Simulation summary

- Ba1 P1 Pd2 in No. 141, silver substituting for palladium, 1 out of 16: PBEsol energy of substitution 0.7 eV
- Ag1 Cu1 K2 Te2 in No. 187, barium substituting for potassium, 1 out of 8: HSE06 (remark: doubtful: it includes the strain energy of another functional's geometry) energy of substitution 0.1 eV